compound  space group  functional  ΔH_f [eV/atom]
Pd₃BiTe  P2/m  r2SCAN  -0.2
CdS₂O₇ (cadmium disulfate)  P2₁/c  r2SCAN  -1.4